{"formula": "tetragonal Li2TiWO6", "sg": "P4/m", "xc": "DFT-PBEsol", "volume of the conventional unit cell [Å³]": 105.1, "number of atoms in the cell": 10}
{"formula": "trigonal SnGe2", "sg": "P-3m1", "xc": "r2SCAN+SOC", "unit-cell volume (Z = 2) [Å³]": 160.9}